Computed values

At the r2SCAN+D4 level, triclinic C17H22B10 (space group P-1) (remark: doubtful: the cell isn't fully relaxed) shows a hole mass (harmonic mean over directions) of 5.786 m_e. According to LDA, hexagonal LaSH (space group P-6m2) (pressure: 6 GPa) has a hole mass (harmonic mean over directions) of 0.377 m_e. According to GLLB-SC, orthorhombic Be2Mg2STe3 (space group Pmm2) has a hole mass (harmonic mean over directions) of 0.473 m_e. According to HSE06+D3, monoclinic C2H6Cd (space group P21/c) (remark: doubtful) has a hole mass (harmonic mean over directions) of 1.417 m_e. At the AK13 level, RbAuC2 (space group P42/mmc) (remark: doubtful) shows a hole mass (harmonic mean over directions) of 0.894 m_e. At the PBEsol level, rhombohedral CsBiSSe (space group R3m) shows a hole mass (harmonic mean over directions) of 0.660 m_e, a shear modulus (Hill average) of 20.67 GPa, a Young's modulus (Hill average) of 52.43 GPa, an elastic constant C11 of 65.11 GPa and an elastic constant C12 of 18.55 GPa. According to HLE16, orthorhombic cesium thallium arsenide Cs2TlAs (space group Amm2) has a hole mass (harmonic mean over directions) of 2.786 m_e. According to HISS, orthorhombic scandium orthoarsenate (space group Pbcn) has a hole mass (harmonic mean over directions) of 4.693 m_e. According to WC, monoclinic Sr2HgO2Br2 (space group C2/m) (remark: doubtful) has a hole mass (harmonic mean over directions) of 2.250 m_e. At the rev-vdW-DF2 level, Ag4SF2 (space group I4/mmm) shows a hole mass (harmonic mean over directions) of 0.815 m_e. At the TASK level, orthorhombic Cs2HgClBr3 (space group Immm) shows a hole mass (harmonic mean over directions) of 0.758 m_e. According to r2SCAN, monoclinic Mg2Ag4SnGeSe8 (space group C2) has a hole mass (harmonic mean over directions) of 0.355 m_e, a median energy of the optical transitions of 4.726 eV and an energy of mixing from MgAg2GeSe4 and MgAg2SnSe4 in the I-4 structure of 2.456 meV/atom. At the r2SCAN level, rhombohedral CdPb3SeTe3 (space group R3m) shows a hole mass (harmonic mean over directions) of 0.275 m_e. At the rVV10 level, rhombohedral LaFBrI (space group R3m) (remark: doubtful) shows a hole mass (harmonic mean over directions) of 0.858 m_e. At the PBEsol level, monoclinic potassium gold(III) chloride (space group P21/c) shows a hole mass (harmonic mean over directions) of 2.621 m_e. At the r2SCAN level, tetragonal Sc6ZnGeN8 (space group P-42m) (remark: doubtful) shows a hole mass (harmonic mean over directions) of 4.518 m_e. At the MS0 level, cubic calcium scandium oxide (space group Fd-3m) shows a hole mass (harmonic mean over directions) of 1.635 m_e. At the rVV10 level, monoclinic C3H3BrN2S3 (space group P21/m) (-0.5% isotropic strain within the (001) plane) shows a hole mass (harmonic mean over directions) of 2.379 m_e, an energy relative to the unstrained cell of 0.100 meV/atom and a mean in-plane stress, positive in tension of -0.160 GPa. At the r2SCAN level, monoclinic Ba4SiGeTe4Se4 (space group Pm) (remark: doubtful) shows a hole mass (harmonic mean over directions) of 0.435 m_e. At the r2SCAN level, hexagonal barium aluminum gallium oxide BaAl2Ga2O7 (space group P63/m) (pressure: 4.5 GPa) shows a hole mass (harmonic mean over directions) of 2.203 m_e, a shear modulus (Hill average) of 83.12 GPa, a Young's modulus (Hill average) of 215.9 GPa, an elastic constant C11 of 286.7 GPa and an elastic constant C12 of 143.4 GPa. According to r2SCAN, rhombohedral LiAsSe2 (space group R3m) has a hole mass (harmonic mean over directions) of 0.467 m_e. At the PBEsol level, monoclinic BaHfSb2O8 (space group C2/m) (+0.75% isotropic strain within the (001) plane) (remark: doubtful) shows a hole mass (harmonic mean over directions) of 3.357 m_e. At the LDA level, cubic lithia (space group Fm-3m) (uniaxial strain ∥ [111]: +4.5%) shows a hole mass (harmonic mean over directions) of 1.384 m_e, an energy relative to the unstrained cell of 6.935 meV/atom and a uniaxial stress, positive in tension of 6.196 GPa. According to TASK, orthorhombic ordered Mg0.75Cd0.25O (space group Pmm2) has a hole mass (harmonic mean over directions) of 1.008 m_e.